formula  space group  case  functional  result
AlPtCa  P4/nmm, tetragonal  substitutional Sr impurity at the Ca site, 1 of 8 replaced  DFT (PBEsol)  substitution energy 0.3 eV
PtSc₂Si₂  P4/mbm, tetragonal  -  DFT (r2SCAN)  field gradient Vzz (Sc) -2.02 ×10²¹ V/m²; field gradient's asymmetry (Sc) 0.31; quadrupole coupling size (Sc) 10.8 MHz; highest NQR line (Sc) 2.29 MHz; field gradient Vzz (Si) -2.52 ×10²¹ V/m²; field gradient's asymmetry (Si) 0.53
EuFrSb  P4/nmm, tetragonal  -  r2SCAN+rVV10 shifted to the HSE06 gap  calculated onset above band gap 0.12 eV; onset of direct absorption at 10 per μm 1.72 eV; direct absorption at 589 nm 12 per μm; efficiency of an ideal solar cell 0.5 μm thick by direct absorption 26.8 %
Sc₂CsF₇  Cmmm, orthorhombic  substitutional Ti impurity at the Sc site, 1 of 8 replaced  DSH  calculated gap between filled and empty levels 8.270 eV; net spin moment of the cell 1 μB; largest spin moment on one atom 0.815 μB